{"formula": "Nb in contact with BeTe(110)", "xc": "r²SCAN with HSE06 band edges", "remark": "this method failed a lab check: a barrier's change between two contacts on one III–V crystal; this method failed a lab check: a barrier's change between two nitrides or other such compounds on Si or Ge", "electron barrier [eV]": 1.27, "hole barrier [eV]": 1.14}